GaInS$_{3}$ (space group Cmc2$_{1}$); G0W0 with the Wannier-Mott model (from r²SCAN) (remark: with the binding by the Wannier-Mott model); lowest direct exciton energy (G0W0+BSE): 3.09 eV
SnTi$_{3}$O$_{8}$ (space group P2); G0W0 with the Bethe-Salpeter equation (from r²SCAN); lowest direct exciton energy (G0W0+BSE): 3.94 eV; theoretical E$_{b}$ of the optical-gap exciton: 0.43 eV
InMg$_{2}$LiO$_{4}$ (space group I4/mmm); G0W0 with the Bethe-Salpeter equation (from r²SCAN); lowest direct exciton energy (G0W0+BSE): 5.59 eV; theoretical E$_{b}$ of the optical-gap exciton: 0.36 eV